Simulation summary

Calculations on CuInTiTe₃ (space group Cmcm) with r²SCAN+rVV10 yield an E_f of -0.48 eV atom⁻¹.